DFT results

Sr3Au2Sn (P4/mmm) / DFT-r2SCAN / unscreened plasma frequency 5.02 eV / rms band velocity at the Fermi level 7.38 ×10⁵ m/s / ρ$_{0λ}$ product 15.3 ×10⁻¹⁶ Ω m² / minimum plasma frequency 3.76 eV / largest intraband plasma frequency 5.54 eV / resistivity–mean free path product along the best axis 12.3 ×10⁻¹⁶ Ω m²